Computed values

1. B2PSb (space group No. 115): MACE-MPA-0 (machine-learned potential) unit-cell volume 59.65 Å³, number of atoms in the cell 4
2. NiPd2Pt9 (space group No. 123): r²SCAN volume of the conventional unit cell (Z = 1) 178.7 Å³, volume per atom 14.89 Å³
3. Pd3Ag (space group R-3m): r2SCAN+SOC conventional cell volume (hexagonal axes) 185.2 Å³, number of atoms in the cell 12
4. Y2AuGa2 (space group No. 12): r²SCAN cell volume (Z = 4) 438.4 Å³
5. Ba3FeO5 (space group No. 72): r²SCAN conventional cell volume (36 atoms) 622.4 Å³
6. AlRh (space group Cmmm): BEEF-vdW conventional cell volume 54.52 Å³, number of formula units Z 2
7. Sc2BiTe (space group P63/mmc): r2SCAN+rVV10 volume of the unit cell (8 atoms) 209.0 Å³
8. MgHgI2 (space group P63/mmc): r²SCAN volume of the unit cell 342.9 Å³, number of atoms in the cell 8
9. Cs2FI (space group No. 127): GGA-PBE volume of the unit cell (Z = 2) 345.6 Å³, volume per atom 43.20 Å³
10. CoPtCu (space group No. 44): DFT-LDA conventional cell volume (6 atoms) 72.76 Å³
11. Sc2ZrInN (space group No. 123): r²SCAN conventional cell volume 89.20 Å³, number of atoms in the cell 5
12. K3Mo2O7 (space group No. 139): r2SCAN+rVV10 conventional cell volume 322.1 Å³, number of formula units Z 2, volume per atom 13.42 Å³
13. MgCdTe2 (space group No. 156): optB88-vdW unit cell volume 141.3 Å³, number of formula units Z 1
14. Cu3PS4 (space group No. 215): r²SCAN unit cell volume (Z = 1) 137.3 Å³, volume per atom 17.17 Å³
15. ordered Ga0.75Al0.25N (space group No. 156): DFT-LDA unit cell volume 87.71 Å³, number of atoms in the cell 8
16. CuGeTe (space group No. 31): WC volume of the conventional unit cell (6 atoms) 123.7 Å³
17. Li3Nb2S11 (space group No. 15): GGA-PBEsol unit cell volume (Z = 8) 2861 Å³, volume per atom 22.35 Å³
18. CaMg5AlGa (space group No. 15): OFR2 volume of the conventional unit cell 731.9 Å³, number of formula units Z 4, volume per atom 22.87 Å³
19. PbSnTe2 (space group No. 12): r²SCAN unit cell volume (Z = 2) 268.9 Å³
20. Ti2CuAl3 (space group No. 194): EAM (force field) (remark: doubtful: it relaxed to a cell whose proportions differ from the given one's by over 8%) conventional cell volume 193.2 Å³, number of formula units Z 2
21. Cd6HgS3Te4 (space group No. 160): r²SCAN cell volume V (hexagonal axes) 1296 Å³, number of atoms in the cell 42
22. MoWCu2Rh2 (space group No. 44): r2SCAN+SOC conventional cell volume 164.5 Å³, number of formula units Z 2
23. Pd3Ge (space group No. 140): r²SCAN unit cell volume 238.2 Å³, number of formula units Z 4
24. C12H12Br2Cl2AuN2 (space group P-1): HSE06+D3(BJ) unit cell volume 380.9 Å³, number of atoms in the cell 31, volume per atom 12.29 Å³